[r2SCAN+rVV10] Nb5S2 (I4/mmm): shear modulus of elasticity = 34.7 GPa, Young modulus = 94.2 GPa, Poisson's ratio = 0.36, mass density = 7.32 g cm⁻³, hydrostatic bulk modulus = 92.8 GPa, Ranganathan–Ostoja-Starzewski anisotropy index = 11
[r2SCAN] HoNiSi (holmium nickel silicide) (Pnma, #62): shear modulus of elasticity = 68 GPa, Young modulus = 172 GPa